Calculations on C8H7IO4 [Fdd2] with r2SCAN+rVV10 yield a unit-cell volume (320 atoms) of 3594 Å³ and a volume per atom of 11.23 Å³. Calculations on ytterbium platinum boride (YbPt$_3$B$_2$) [P6/mmm, hexagonal] with r²SCAN (remark: doubtful: two programs disagree under PBEsol) yield a unit cell volume (Z = 1) of 82.71 Å³. Calculations on GeO$_2$ [C2/m, monoclinic] with optPBE-vdW yield a cell volume (Z = 24) of 1550 Å³ and a volume per atom of 21.52 Å³. With r2SCAN+SOC, we obtain for NbRu$_2$Mo$_3$ intermetallic [Amm2, orthorhombic] a volume of the unit cell of 184.7 Å³ and a number of atoms in the cell of 12. Calculations on LiCu$_3$AgZn$_4$ intermetallic [Imm2, orthorhombic] with HSE06 yield a unit-cell volume of 249.5 Å³, a number of formula units Z of 2 and a volume per atom of 13.86 Å³. Calculations on La$_2$Rh$_3$Zn intermetallic [R$\bar{3}$m, rhombohedral] with PET-MAD-S 1.6 (machine-learned potential) yield a volume of the unit cell (hexagonal axes) of 340.4 Å³ and a number of atoms in the cell of 18. Calculations on BLiO$_4$Si [I$\bar{4}$, tetragonal] with r²SCAN yield a volume of the unit cell of 131.6 Å³ and a number of atoms in the cell of 14. With MACE-MPA-0 (machine-learned potential), we obtain for tin silicide (Sn$_7$Si) [Cm, monoclinic] a cell volume of 533.1 Å³, a number of formula units Z of 2 and a volume per atom of 33.32 Å³. With rev-vdW-DF2, we obtain for Bi$_3$SbTe$_2$ [C2/c, monoclinic] a unit cell volume (Z = 4) of 792.7 Å³. Calculations on AlGaNSb [P3m1, trigonal] with PBE yield a volume of the unit cell of 144.4 Å³ and a number of atoms in the cell of 8. With r²SCAN, we obtain for aluminum carbide (Al$_2$C) [P6$_3$/mmc, hexagonal] a cell volume V of 78.72 Å³, a number of atoms in the cell of 6 and a volume per atom of 13.12 Å³. With r²SCAN, we obtain for barium lanthanum bismuth oxide (Ba$_2$LaBiO$_6$) [R$\bar{3}$, rhombohedral] a volume of the unit cell (hexagonal axes, Z = 3) of 511.8 Å³. With r2SCAN+rVV10, we obtain for cesium yttrium manganese bromide (CsYMnBr$_6$) [P312, trigonal] a cell volume (Z = 1) of 346.1 Å³ and a volume per atom of 38.46 Å³. Calculations on potassium gold oxide (K$_3$AuO$_2$) [Ibam, orthorhombic] with PBEsol yield a conventional cell volume of 483.1 Å³ and a number of formula units Z of 4. Calculations on C$_2$H$_2$N$_6$ [P2$_1$/c, monoclinic] with r2SCAN+rVV10 yield a unit cell volume (20 atoms) of 187.0 Å³ and a volume per atom of 9.350 Å³. With r2SCAN+U, we obtain for In2Hf3O9 [C2] a volume of the unit cell of 333.8 Å³ and a number of formula units Z of 2.